DFT results

GGA-PBE run on tetragonal perovskite calcium manganite finished: total magnetic moment = 0.00 μB per formula unit
r²SCAN run on Ta₃N₄ in Pnnm (remark: the magnetic order is undecided) finished: magnetic moment = 0.00 μB/formula unit
r²SCAN+U run on NaAg2NiCl6 in P1 finished: net magnetic moment = 0.00 μB per formula unit
SCAN run on TaCrCN in R3m (remark: another spin order may be lower) finished: net moment = 2.0 μB/formula unit
r²SCAN+rVV10 run on MnCo2AgN in P4/mmm (remark: another spin order may be lower) finished: total magnetic moment = 6.80 μB per formula unit
r²SCAN run on CoGa₈Sn₇F₄₀ in C2 (remark: the magnetic order is undecided) finished: magnetic moment = 3.00 μB per formula unit
r²SCAN+rVV10 run on AlSnGeSb in R3m finished: net magnetic moment per f.u. = 0.00 Bohr magnetons
r²SCAN+rVV10 run on AgCd₂GaTe₄ in Cm finished: total spin moment = 0.00 μB/formula unit